1. Ba2PtAu6Zn (C2/m): r²SCAN reflectance at 450 nm 47 %, reflectance at 550 nm 48 %, reflectance at 633 nm 48 %, reflectance at 650 nm 49 %
2. Pm-3n W(110) on Ia-3 Sc2O3(110): r²SCAN+rVV10 d_min (film–substrate) 1.94 Å, dipole-induced potential shift at the interface 1.58 eV
3. C15H20N2O3 (No. 9): HSE06 calculated electronic band gap 4.54 eV
4. CrB-type strontium monosilicide, neutral Va(Sr) center, Sr-rich chemical potentials: r²SCAN energy of formation with atoms fixed at their unrelaxed positions 2.26 eV
5. Ag2FeGaO4 (No. 164): r²SCAN+U volume 12.2 Å3/atom
6. Li2AgGeF8 (No. 65): r²SCAN shifted to the HSE06 gap static refractive index n(0) 1.58, optical dielectric constant 2.51, 589 nm refractive index 1.66, optical anisotropy Δn in the long-wavelength limit 0.317, 589 nm birefringence 0.483, optical absorption edge at 1 μm⁻¹ (direct transitions only) 3.08 eV
7. KRhS2 (No. 160): PET-OMAD-S (machine-learned potential) Hill-averaged shear modulus G_H 35.12 GPa, Young's modulus (Voigt–Reuss–Hill average) 90.25 GPa, C11 134.5 GPa, C12 53.64 GPa, C13 41.30 GPa, C33 98.52 GPa
8. (0001)-oriented LaIr3Si7 surface (No. 167), terminated by half a layer of La, with 3 Si beneath, from the bulk band edges: r²SCAN E_vac − E_CBM 3.66 eV
9. PtAu5 (No. 123): EAM (force field) volume 16.7 Å3/atom
10. marcasite-type nickel diantimonide: r²SCAN, for the best-conducting or the mean polarisation (remark: above a zero of ε1 at 1.00 eV that is too damped to count) energy of the first plasmon for the polarisation of highest conductivity or averaged over polarisations 17.03 eV
11. 1L-GeSe in contact with Co(0001): r²SCAN+rVV10 with HSE06 band edges (remark: the sheet didn't stay whole; this method failed a lab check: a barrier's change between two contacts, against spectra) n-type SBH 0.972 eV, p-type SBH 0.898 eV
12. MoSe2Cl12 (Fdd2): r²SCAN+U+rVV10 average on-site plus induced spin moment μ_s per Mo 2 μ_B